First-principles data

When Ir2PtNiGe4 (Pm) is calculated with PET-OMat-S (machine-learned potential), the volume of the conventional unit cell is 125.4 Å³ and the number of formula units Z is 1.